With HISS, we obtain for EuI2 (europium(II) iodide) (P2_1/c) a net moment of 7.00 μB/formula unit. Calculations on FeV (I4/mcm) with r2SCAN yield a net magnetic moment of 0.00 μB/formula unit. Calculations on CoFe2Si (I-4m2) with HSE06 (remark: another spin order may be lower) yield a magnetic moment per formula unit of 7.00 μB. Calculations on Al6Be3GeN12Si2 (Pc) with r2SCAN yield a net magnetic moment per formula unit of 0.00 μB. With r2SCAN+rVV10, we obtain for Cl3F12In2P3 (R3) a net moment of 0.00 μB/formula unit. Calculations on β-FeB (Pnma) with revPBE yield a net magnetic moment per formula unit of 1.15 μB. Calculations on Ge2Mn2NbZr (P4mm) with LDA (remark: another spin order may be lower) yield a magnetic moment of 4.02 μB per formula unit. With r2SCAN, we obtain for Mn2Pt4Zn3 (C2/m) a net moment per formula unit of 0.00 μB. Calculations on DyHg5Ta4 (Cmmm) with r2SCAN (remark: 4f moments left out) yield a total magnetic moment per formula unit of 0.00 μB. Calculations on CoO6Sr2Y (I4/mmm) with r2SCAN+U yield a net magnetic moment of 0.00 μB per formula unit. With r2SCAN, we obtain for B6O13Zn4 (I-43m) a total spin moment per formula unit of 0.00 μB. With r2SCAN, we obtain for NaSn2Tl (I4/mmm) a total magnetic moment of 0.00 μB/formula unit. Calculations on Rb2Ni3ZrF12 (R-3m) with r2SCAN (remark: another spin order may be lower) yield a total spin moment of 2.00 μB/formula unit. With r2SCAN, we obtain for MoGe2 (molybdenum digermanide) (Pnma) a net moment of 0.00 μB/formula unit. Calculations on N12Np6Pu (R-3) with r2SCAN yield a net magnetic moment per formula unit of 14.00 μB. Calculations on Cl5IO (Cm) with r2SCAN+D4 yield a total magnetic moment of 0.00 μB per formula unit. With r2SCAN, we obtain for InNi4Tb (F-43m) (remark: 4f moments left out) a net magnetic moment per formula unit of 0.00 μB. With HSE06, we obtain for ZrVO4 (P2/c) a net magnetic moment of 0.00 μB/formula unit. With PBEsol, we obtain for L21 Fe2CrGa (Fm-3m) a magnetic moment of 1.0 μB per formula unit. Calculations on cubic scandium dodecaboride with PBEsol yield a net moment per formula unit of 0.00 μB. With r2SCAN, we obtain for Li2MgO4Zr (P2/c) a net magnetic moment of 0.00 μB/formula unit. Calculations on GeMg2Te4 (Pnma) with r2SCAN+rVV10 yield a total spin moment of 0.00 μB/formula unit. With HSE06, we obtain for CuMg7O8 (P4/mmm) (remark: other calculations of this phase find no net moment) a magnetic moment of 1.00 μB per formula unit. Calculations on GeTe6Y2Zr (Pmn2_1) with r2SCAN+rVV10 yield a magnetic moment per formula unit of 0.00 μB.